Calculated properties

Calculations on Gd2MoO5 [Cm, No. 8] with r²SCAN yield a crystallographic density Dx of 7.47 g cm⁻³, a signed distance to the hull of all other phases (positive above) of 18 meV/atom and an energy of cohesion of 6.66 eV atom⁻¹.
With r2SCAN with HSE06 band edges, we obtain for O_i in columbite-type magnesium metavanadate (remark: further charges may be stable) a ZPL energy for electron capture by the +1 charge state of 2.01 eV, an E_rel (e⁻ capture at q = +1) of 1.08 eV, an avg. phonon energy (e⁻ capture at q = +1) of 69 meV, a Huang–Rhys factor S (lower bound, electron capture, q = +1) of 15.5, a classical nonradiative multiphonon (NMP) barrier for electron capture in charge state +1 of 0.20 eV and a vertical emission energy for radiative electron capture by the +1 state of 0.94 eV.
With HSE06, we obtain for IrV3O9 [C2/c, No. 15] a computed direct band gap of 1.70 eV and a computed Eg (with SOC) of 1.58 eV.
Calculations on holes in SrBiVO5 [P-1, No. 2] with r2SCAN + SOC yield a maximum S²σ/τ at 300 K of 8.9 ×10¹⁰ W/(m K² s), a maximum S²σ/τ at 600 K of 16 ×10¹⁰ W/(m K² s) and a maximum S²σ/τ at 900 K of 17 ×10¹⁰ W/(m K² s).
With HSE06, we obtain for Ba3Cu2F12 [Pnnm, No. 58] a computed VBM–CBM gap of 3.16 eV.
Calculations on Ba3Al2S6 [C2/c, No. 15] with r2SCAN+rVV10 yield a constant-volume specific heat capacity at 298 K of 0.375 kJ/(kg K).
Calculations on Au2MnIn [Fm-3m, No. 225] with r²SCAN yield a crystallographic density Dx of 13.00 g cm⁻³, a signed distance to the hull of all other phases (positive above) of 68 meV/atom, an energy of cohesion of 3.36 eV atom⁻¹ and a N(EF) of 0.36 per eV per atom.
With DD-RSH-CAM, we obtain for H_i in ordered Bi2Se1.5S1.5 [Pmc2_1, No. 26] (remark: further charges may be stable) an ε(−/+) − Ev of 1.59 eV and an Ec − ε(−/+) of 0.02 eV.
With r²SCAN, we obtain for Ta2IrAl3 [P6_3/mmc, No. 194] (at 4 GPa) a N(E) within ~0.4 eV of EF of 0.481 states/eV per atom.
With r²SCAN, we obtain for Ca3NiPd [P2_1/m, No. 11] a bulk modulus B of 42 GPa.
Calculations on Sr3MgGeP4 [P-42m] with r²SCAN yield a crystallographic density Dx of 2.85 g cm⁻³, a signed distance to the hull of all other phases (positive above) of 321 meV/atom and an energy of cohesion of 3.48 eV atom⁻¹.
With PBEsol, we obtain for Y3RhZn2 [P4/mmm, No. 123] a bulk modulus B of 80 GPa.
Calculations on a-As24Ge35S41 with HSE06 (remark: a learned potential made the glass) yield a computed Eg excluding tail states of 2.06 eV.
Calculations on RbInThCl6 [P-31c, No. 163] with r2SCAN+rVV10 yield a Vzz(Cl) of 3.49 ×10²¹ V/m², a ηQ(Cl) of 0.62, a magnitude of CQ(Cl) of 6.90 MHz and a maximum chlorine nuclear quadrupole resonance (NQR) frequency of 3.67 MHz.
With r2SCAN+U, we obtain for Gd2Cu(SeO3)4 [P21/c] a Gd 5d PDOS per atom integrated over occupied states of 1.1, a VBM-referenced center of mass of the occupied Gd 5d partial DOS of -3.38 eV, a Gd 4f PDOS per atom integrated over occupied states of 7.1, a VBM-referenced center of mass of the occupied Gd 4f partial DOS of -3.00 eV, a Cu 3d PDOS per atom integrated over occupied states of 9.2 and a VBM-referenced center of mass of the occupied Cu 3d partial DOS of -3.45 eV.
Calculations on Sr6VO8 [Fm-3m, No. 225] with HSE06 yield a computed direct band gap of 3.03 eV.
Calculations on Ge2P2S6 [Pc, No. 7] (at 300 K) with r2SCAN+rVV10 yield a frequency at 50% cumulative lattice thermal conductivity for 100 nm grains of 34 cm-1 and a frequency at 90% cumulative lattice thermal conductivity for 100 nm grains of 89 cm-1.
Calculations on Sc4PSeS2 [P2/m] with r²SCAN yield a shear modulus G of 61.4 GPa, a Young's modulus of 152 GPa, a Poisson's ratio σ of 0.24, a crystallographic density Dx of 3.94 g cm⁻³, an inverse volume compressibility of 97.8 GPa and a universal anisotropy index A^U of 0.67.
With r²SCAN, we obtain for a (10-10)-oriented surface of Ta6CN2 [P-31m, No. 162] (terminated by Ta2N over Ta2C) a directionally averaged tensile surface stress of 0.5 N/m.
With r2SCAN+U and HSE06, we obtain for RbFeF4 [Pbcm] a frequency of the strongest IR mode of 564 cm-1, a maximum IR mode intensity of 416 km/mol, a sum of infrared (IR) band intensities of 1766 km/mol and a highest infrared-active longitudinal optical mode frequency of 652 cm-1.
Calculations on HgCd2Se3 [Cc] with r2SCAN+rVV10 yield an elastic tensor component C44 of 11.9 GPa, an elastic tensor component C55 of 11.9 GPa, an elastic tensor component C66 of 16.5 GPa, an elastic tensor component C15 of 6.3 GPa, an elastic tensor component C25 of -6.4 GPa and an elastic tensor component C35 of -0.1 GPa.
Calculations on ordered Mo0.75W0.25Pt [Fmm2, No. 42] with PET-OMAD-S (machine-learned potential) yield an atomic volume of 14.9 Å³/atom.
With r²SCAN, we obtain for GdY2N3 [P-3m1, No. 164] a paramagnetic Curie temperature θp of 32 K.
With r²SCAN, we obtain for Hf2TcAl [P4/mmm] an atomic volume of 17.9 Å³/atom.
Calculations on RbAuPo [Pmma, No. 51] with HSE06 yield a computed VBM–CBM gap of 1.30 eV.
Calculations on holes in wurtzite-stannite Ag2ZnSiS4 with HSE06 + SOC yield a maximum S²σ/τ at 300 K of 9.6 ×10¹⁰ W/(m K² s), a maximum S²σ/τ at 600 K of 24 ×10¹⁰ W/(m K² s) and a maximum S²σ/τ at 900 K of 33 ×10¹⁰ W/(m K² s).
With r²SCAN, we obtain for RuIr6Zn [P4/mmm, No. 123] a color coordinate L* of 90, an a* of 0.00, a yellowness (b*) of 2 and a CIELAB chroma C* of 2.
With r2SCAN with HSE06 band edges, we obtain for B_Si in diruthenium trisilicide [Pbcn, No. 60] (site 8d at 0.18 0.06 0.59) an ε(−/0) − Ev of 0.00 eV and an Ec − ε(−/0) of 1.09 eV.
With r²SCAN, we obtain for a (001)-oriented surface of GdNiAl2 [Cmcm, No. 63] (terminated by Al over GdNi) a Gd magnetic moment (topmost sites, within atomic spheres) of 7.19 μB.
With HSE06, we obtain for Ta3Ni5Sb5 [C2] a computed direct band gap of 1.08 eV, a computed Eg (with SOC) of 0.76 eV and a computed smallest direct gap including spin–orbit coupling (SOC) of 1.04 eV.
With r²SCAN, we obtain for Sc3Cu3Sb4 [I-43d, No. 220] an E above hull of 50 meV/atom, an energy of cohesion of 4.02 eV atom⁻¹, a crystallographic density Dx of 6.75 g cm⁻³ and a formation energy with SOC of -0.620 eV atom⁻¹.
Calculations on P4/nmm Ta2Se(001) on I222 Ag2BaSnS4(001) with r2SCAN+rVV10 yield a shortest nearest-neighbour distance across the interface of 3.05 Å and an interface dipole barrier of -0.31 eV.